| Compound | Symmetry | Functional | Result |
|---|---|---|---|
| PrRh2Ge2 | I4/mmm | r2SCAN | average phonon frequency of the Pr atoms 103 cm^-1; average phonon frequency of the Rh atoms 163 cm^-1; average phonon frequency of the Ge atoms 187 cm^-1 |
| monoclinic silver(II) oxide | - | r²SCAN + spin-orbit coupling | SOC-induced valence-band spin splitting 0.00 meV; spin-splitting parameter α of the valence band 0.00 eV Å; CB spin splitting 0.00 meV; SOC-induced spin-splitting parameter α (conduction band) 0.00 eV Å |
| Sn$_4$Ni$_2$Co | #12 | r2SCAN | formation energy from the elements -0.07 eV per atom |
| Cr$_2$V$_4$C$_3$S$_3$ | #15 | r2SCAN | avg. Bader charge (V) 1.46 e; avg. Bader charge (Cr) 1.29 e; avg. Bader charge (C) -1.69 e; avg. Bader charge (S) -1.12 e |